According to DFT-PBEsol, Na2Ni3SbO8 (#166) has a volume of the conventional unit cell (hexagonal axes, 42 atoms) of 470.1 Å³.
At the r²SCAN+rVV10 level, NaMgBi (#129) shows a unit cell volume (Z = 2) of 170.6 Å³.
At the SevenNet-l3i5 (machine-learned potential) level, Mg14CdSb (#187) shows a volume of the conventional unit cell of 365.1 Å³ and a number of atoms in the cell of 16.
At the DFT (r2SCAN) level, Mn5AlB4 (#47) shows a unit cell volume (Z = 1) of 96.50 Å³.
According to DFT (r2SCAN), PbTiAlSnO6 (#6) has a volume of the conventional unit cell of 124.7 Å³ and a number of atoms in the cell of 10.
According to DFT (LDA), CdSiN2 (#122) has a unit cell volume (16 atoms) of 182.5 Å³.
According to DFT (r2SCAN), BaRhSi (#198) has a unit cell volume (Z = 4) of 292.9 Å³.
At the DFT-PBEsol level, GaAlO3 (#62) shows a cell volume V (20 atoms) of 177.2 Å³.
At the DFT (r2SCAN) level, In2Ga2S2TeSe (#6) (remark: doubtful: it relaxed to a cell whose proportions differ from the given one's by over 8%) shows a volume of the unit cell of 214.1 Å³, a number of formula units Z of 1 and a volume per atom of 26.77 Å³.
According to DFT (r2SCAN), MgZr2N3 (#62) has a cell volume (Z = 4) of 277.7 Å³.
At the PET-OMat-S (machine-learned potential) level, full-Heusler ZrCo2Ga (Fm-3m) shows a conventional cell volume of 222.7 Å³ and a number of atoms in the cell of 16.
According to rev-vdW-DF2, Cu2CdGeTe2Se2 (#42) has a conventional cell volume of 858.7 Å³, a number of atoms in the cell of 32 and a volume per atom of 26.83 Å³.